DFT results

B3 AlAs by r2SCAN -> fraction of the positive contribution to thermal expansion canceled by modes with negative Grüneisen parameters at 300 K (r2SCAN) 20 %, direction-averaged CLTE at 300 K (full QHA with r2SCAN) 4.6 10⁻⁶/K [measured: linear thermal expansion coefficient = 5.2 10⁻⁶/K (sphalerite, 300 to 1100 K, mean, from lattice parameter data)]